DFT results

| Formula | Symmetry | System | Theory | Remark | Result |
|---|---|---|---|---|---|
| Ga3Nb2 | Fdd2 | - | r2SCAN meta-GGA | - | avg. Bader vol. (Nb) 15.9 Å3; avg. Bader vol. (Ga) 16.0 Å3 |
| amorphous In0.59Zn0.27Ga0.14Ox | - | - | r2SCAN+rVV10 | a learned potential made the glass | Cahill-Pohl minimum thermal conductivity at room temperature 0.90 W/(m K); glass-limit thermal conductivity from Cahill's formula for T ≫ ΘD 1.0 W/(m K); longitudinal sound velocity vl 4.95 km s⁻¹; vT 2.45 km s⁻¹ |
| CaIrPb2 | Cmcm | (001) in-plane biaxial strain of -2% | r2SCAN meta-GGA | - | V/N 24.0 A^3/atom |
| S2Sb | C2/m | two-dimensional (2D) nanosheet, 1 layer thick | rVV10 | - | cleaving energy 0.46 J m⁻² |